We ran r²SCAN on La3O4(NO3) (#2) and found that its surface energy weighted by Wulff facet area fractions is 0.33 J m⁻², its surface area fraction of the dominant form on the equilibrium crystal shape is 41 %, its flatness of the crystal's equilibrium form is 1.19, its particle elongation (Gibbs–Wulff construction) is 1.71, its degree of sphericity of the equilibrium crystal habit is 0.80 and its formation energy at a particle size of 5 nm is -2.614 eV atom⁻¹.
We ran r²SCAN on Ba8Ru7O24 (#164) and found that its surface energy weighted by Wulff facet area fractions is 0.68 J m⁻², its particle elongation (Gibbs–Wulff construction) is 1, its degree of sphericity of the equilibrium crystal habit is 0.85 and its formation energy at a particle size of 5 nm is -1.981 eV atom⁻¹.